Simulation summary

r2SCAN predicts that ScHfAu2Ga2 [P-6m2] has an elastic constant (C11) of 234 GPa, an elastic constant (C12) of 105 GPa, an elastic constant (C13) of 90.0 GPa, an elastic constant (C33) of 142 GPa and an elastic constant (C44) of 60.9 GPa. r2SCAN+U gives Ba7F34Fe6Mn [C2/m, no. 12] an elastic constant (C46) of -0.6 GPa. r2SCAN predicts that Ga3Ni2Sr3 [C2/m, no. 12] has an elastic constant (C46) of -1.7 GPa. r2SCAN+rVV10 predicts that Ir2La6SSe3 [C2/m, no. 12] has an elastic constant (C46) of -0.6 GPa. r2SCAN gives KSmP2S6 [P21] an elastic constant (C46) of 2.0 GPa. r2SCAN predicts that Cr2Mn [I4/mmm] has an elastic constant (C11) of 222 GPa, an elastic constant (C12) of 20.5 GPa, an elastic constant (C13) of 53.9 GPa, an elastic constant (C33) of 139 GPa, an elastic constant (C44) of 96.0 GPa and an elastic constant (C66) of 86.4 GPa. r2SCAN predicts that LaB4 [P4/mbm] has an elastic constant (C11) of 402 GPa, an elastic constant (C12) of 58.7 GPa, an elastic constant (C13) of 53.6 GPa, an elastic constant (C33) of 419 GPa, an elastic constant (C44) of 150 GPa and an elastic constant (C66) of 154 GPa. r2SCAN gives Al3AuLa4 [P4/mmm, no. 123] an elastic constant (C11) of 73.1 GPa, an elastic constant (C12) of 35.8 GPa, an elastic constant (C13) of 52.9 GPa, an elastic constant (C33) of 59.3 GPa, an elastic constant (C44) of 35.0 GPa and an elastic constant (C66) of 46.3 GPa.